{"compound": "Hf3InC", "space_group": "Cmcm", "method": "r²SCAN", "density of states at the Fermi level [per eV per atom]": 0.50}
{"compound": "Ti2IrPdCu2Al2", "space_group": "P-4m2", "method": "r²SCAN", "density of states at the Fermi level [per eV per atom]": 0.57}
{"compound": "Cr2MnSi6", "space_group": "C222", "method": "r²SCAN", "density of states at the Fermi level [per eV per atom]": 0.27}
{"compound": "La6Ir2Se3S", "space_group": "C2/m", "method": "r2SCAN+rVV10", "density of states at the Fermi level [per eV per atom]": 0.57}
{"compound": "Sr2Au4GeSi3", "space_group": "P-4m2", "method": "r²SCAN", "density of states at the Fermi level [per eV per atom]": 0.35}
{"compound": "La2Ir4GeSb3", "space_group": "P-4m2", "method": "r²SCAN", "density of states at the Fermi level [per eV per atom]": 0.58}
{"compound": "SrMgPt4", "space_group": "F-43m", "method": "r²SCAN", "density of states at the Fermi level [per eV per atom]": 1.11}
{"compound": "Rb2BaZn3F12", "space_group": "R-3m", "method": "r²SCAN", "density of states at the Fermi level [per eV per atom]": 0.21}
{"compound": "YNbRu2", "space_group": "P4/mmm", "method": "r²SCAN", "density of states at the Fermi level [per eV per atom]": 0.41}
{"compound": "Ba12InSi5", "space_group": "Immm", "method": "r²SCAN", "density of states at the Fermi level [per eV per atom]": 0.24}
{"compound": "YbCo(OH)2Cl2", "space_group": "Pm", "method": "r2SCAN+U+rVV10", "density of states at the Fermi level [per eV per atom]": 0.85}
{"compound": "Sr2Mg4InSn3", "space_group": "P-4m2", "method": "r²SCAN", "density of states at the Fermi level [per eV per atom]": 0.22}
{"compound": "RuPd3Al4", "space_group": "P4/mmm", "method": "r²SCAN", "density of states at the Fermi level [per eV per atom]": 0.29}
{"compound": "HfGa2Al", "space_group": "I-4m2", "method": "r²SCAN", "density of states at the Fermi level [per eV per atom]": 0.25}
{"compound": "Ca2NiIrN2", "space_group": "Pmmm", "method": "r²SCAN", "density of states at the Fermi level [per eV per atom]": 0.38}
{"compound": "Y2CoZn", "space_group": "P21/m", "method": "r²SCAN", "density of states at the Fermi level [per eV per atom]": 0.72}
{"compound": "Ru2I5Br", "space_group": "Amm2", "method": "r2SCAN+rVV10", "density of states at the Fermi level [per eV per atom]": 0.15}
{"compound": "Mg4In3Ga3", "space_group": "I-43d", "method": "r²SCAN", "density of states at the Fermi level [per eV per atom]": 0.31}
{"compound": "Ca2Cu4Ga5", "space_group": "Immm", "method": "r²SCAN", "density of states at the Fermi level [per eV per atom]": 0.31}
{"compound": "Sc4InGaC2", "space_group": "P-6m2", "method": "r²SCAN", "density of states at the Fermi level [per eV per atom]": 0.37}
{"compound": "Ta3Nb4W", "space_group": "P4/mmm", "method": "r²SCAN", "density of states at the Fermi level [per eV per atom]": 1.16}
{"compound": "ZrCoP", "space_group": "P63/mmc", "method": "r²SCAN", "density of states at the Fermi level [per eV per atom]": 0.62}
{"compound": "V2MoSe2S4", "space_group": "P3m1", "method": "r2SCAN+rVV10", "density of states at the Fermi level [per eV per atom]": 0.19}
{"compound": "Ce3Nd4SmN8", "space_group": "R-3m", "method": "r²SCAN", "density of states at the Fermi level [per eV per atom]": 0.48}